| Compound | Space group | Theory | Result |
|---|---|---|---|
| RhZn | C2/m, no. 12 | DFT (r2SCAN) | electric field gradient Vzz at Rh -2.89 ×10²¹ V/m²; Rh-site field-gradient asymmetry parameter 0.03; electric field gradient Vzz at Zn -4.31 ×10²¹ V/m²; Zn-site field-gradient asymmetry parameter 0.16; magnitude of the Zn quadrupole coupling constant 12.7 MHz; frequency of the uppermost Zn NQR line 3.80 MHz |
| BaSe₃ (barium triselenide) | P4̄2₁m, no. 113 | r2SCAN+rVV10 | electric field gradient Vzz at Ba -2.08 ×10²¹ V/m²; Ba-site field-gradient asymmetry parameter 0.00; magnitude of the Ba quadrupole coupling constant 11.9 MHz; frequency of the uppermost Ba NQR line 5.93 MHz |
| Y2Be2GeO7 | P-421m | DFT (r2SCAN) | electric field gradient Vzz at Y -12.0 ×10²¹ V/m²; Y-site field-gradient asymmetry parameter 0.02; electric field gradient Vzz at Be -0.45 ×10²¹ V/m²; Be-site field-gradient asymmetry parameter 0.66; magnitude of the Be quadrupole coupling constant 0.576 MHz; frequency of the uppermost Be NQR line 0.308 MHz |
| CaO₄Rh₃ | Pm3̄n, no. 223 | DFT (r2SCAN) | electric field gradient Vzz at Ca 0.00 ×10²¹ V/m²; electric field gradient Vzz at O -8.88 ×10²¹ V/m²; O-site field-gradient asymmetry parameter 0.00; magnitude of the O quadrupole coupling constant 5.50 MHz; frequency of the uppermost O NQR line 1.65 MHz |